r²SCAN run on Cs₃AgTeSe [R3c, rhombohedral] finished: unit cell volume (hexagonal axes, 36 atoms) = 1773 Å³
PBE+D3(BJ) run on SbBiSeTe₂ [R3m, rhombohedral] finished: unit-cell volume (hexagonal axes) = 460.3 Å³, number of atoms in the cell = 15, volume per atom = 30.69 Å³